We ran r²SCAN+D4 on Sc2GeI2 in R-3m and found that its unit cell volume (hexagonal axes) is 428.6 Å³, its number of atoms in the cell is 15 and its volume per atom is 28.57 Å³.
When Ba4BiTe2Br in I4/mmm is calculated with PET-OMat-S (machine-learned potential), the unit-cell volume (Z = 2) is 710.6 Å³.
When Sc2SeTe2 in Cm, no. 8 is calculated with PBE+D3(BJ), the volume of the conventional unit cell (20 atoms) is 480.8 Å³.
We ran PET-OMat-S (machine-learned potential) on L21 Co2MnSi and found that its unit cell volume is 178.5 Å³ and its number of atoms in the cell is 16.
We ran DFT-PBE on HfO4Sn in Cmmm, no. 65 and found that its conventional cell volume is 152.2 Å³ and its number of atoms in the cell is 12.
We ran DFT (r2SCAN) on AlLaPd2Zn in I-4m2, no. 119 and found that its volume of the conventional unit cell is 196.4 Å³ and its number of atoms in the cell is 10.
When CaCu2Sn2Y in P-3m1, no. 164 is calculated with DFT-PBEsol, the cell volume is 129.8 Å³ and the number of atoms in the cell is 6.
When PSe2Ti2 in P6_3mc, no. 186 is calculated with DFT (r2SCAN), the cell volume (Z = 4) is 398.0 Å³.
When η-Cr3OTi3 is calculated with DFT (r2SCAN), the cell volume (Z = 16) is 1391 Å³ and the volume per atom is 12.42 Å³.
When Ga2Mg3O4 in P-3m1, no. 164 is calculated with DFT (r2SCAN), the unit cell volume (Z = 8) is 799.2 Å³.
We ran DFT (r2SCAN) on Mo2SiO6 in P21 and found that its volume of the unit cell (Z = 8) is 854.6 Å³.
When Cl6InNaU in P-31c, no. 163 is calculated with r²SCAN+U, the unit cell volume (Z = 2) is 584.6 Å³ and the volume per atom is 32.48 Å³.
We ran r²SCAN+SOC on GaHf2Nb2 in I4/mmm, no. 139 and found that its volume of the conventional unit cell (Z = 2) is 188.3 Å³ and its volume per atom is 18.83 Å³.
When Sr2Ni6B in Fm-3m is calculated with DFT (r2SCAN), the cell volume V (36 atoms) is 500.0 Å³.
When TiVC2 in Pmmm is calculated with DFT-PBEsol, the unit cell volume (Z = 1) is 38.48 Å³ and the volume per atom is 9.621 Å³.
When I2PY2 in P-3m1, no. 164 is calculated with r²SCAN+rVV10, the unit cell volume is 152.6 Å³ and the number of formula units Z is 1.